DFT results

1. YbPdAl2 (Cmcm, no. 63): r²SCAN imaginary part of the interband dielectric function at 0.5 eV 103, imaginary part of the interband dielectric function at 0.75 eV 51, imaginary part of the interband dielectric function at 1 eV 29, imaginary part of the interband dielectric function at 1.25 eV 29, imaginary part of the interband dielectric function at 1.5 eV 20, imaginary part of the interband dielectric function at 2 eV 14
2. LaMg4Pt2 (P4_2/mnm, no. 136): r²SCAN imaginary part of the interband dielectric function at 0.5 eV 61, imaginary part of the interband dielectric function at 0.75 eV 43, imaginary part of the interband dielectric function at 1 eV 39, imaginary part of the interband dielectric function at 1.25 eV 33, imaginary part of the interband dielectric function at 1.5 eV 25, imaginary part of the interband dielectric function at 2 eV 18
3. CaAuInAl (C2/m, no. 12): r²SCAN imaginary part of the interband dielectric function at 3 eV 15, imaginary part of the interband dielectric function at 5 eV 4.7
4. MnCoSb (P4/nmm, no. 129): r²SCAN imaginary part of the interband dielectric function at 0.5 eV 46, imaginary part of the interband dielectric function at 0.75 eV 26, imaginary part of the interband dielectric function at 1 eV 22, imaginary part of the interband dielectric function at 1.25 eV 17, imaginary part of the interband dielectric function at 1.5 eV 13, imaginary part of the interband dielectric function at 2 eV 14
5. Ca5Pd2Au (I4/mcm, no. 140): r²SCAN imaginary part of the interband dielectric function at 3 eV 4.6, imaginary part of the interband dielectric function at 5 eV 3.7
6. Sc3Ru2Rh (P4/mmm, no. 123): r²SCAN imaginary part of the interband dielectric function at 0.5 eV 51, imaginary part of the interband dielectric function at 0.75 eV 21, imaginary part of the interband dielectric function at 1 eV 12, imaginary part of the interband dielectric function at 1.25 eV 7.9, imaginary part of the interband dielectric function at 1.5 eV 6.3, imaginary part of the interband dielectric function at 2 eV 9.8
7. LiFeP (P4/nmm): r²SCAN imaginary part of the interband dielectric function at 3 eV 9.8, imaginary part of the interband dielectric function at 5 eV 6.9
8. TiRhSn (P-62m, no. 189): r²SCAN imaginary part of the interband dielectric function at 3 eV 19, imaginary part of the interband dielectric function at 5 eV 7.8
9. Nb6GeSb (Pm-3, no. 200): r²SCAN imaginary part of the interband dielectric function at 0.5 eV 73, imaginary part of the interband dielectric function at 0.75 eV 57, imaginary part of the interband dielectric function at 1 eV 41, imaginary part of the interband dielectric function at 1.25 eV 43, imaginary part of the interband dielectric function at 1.5 eV 41, imaginary part of the interband dielectric function at 2 eV 26
10. PdSe2 (Cmce): r2SCAN+rVV10 imaginary part of the interband dielectric function at 0.5 eV 15, imaginary part of the interband dielectric function at 0.75 eV 28, imaginary part of the interband dielectric function at 1 eV 41, imaginary part of the interband dielectric function at 1.25 eV 31, imaginary part of the interband dielectric function at 1.5 eV 30, imaginary part of the interband dielectric function at 2 eV 26
11. Ti3RhAl2N (Fd-3m, no. 227): r²SCAN imaginary part of the interband dielectric function at 3 eV 12, imaginary part of the interband dielectric function at 5 eV 10
12. AgIn2S4 (Fd-3m, no. 227): r²SCAN imaginary part of the interband dielectric function at 3 eV 1.2, imaginary part of the interband dielectric function at 5 eV 10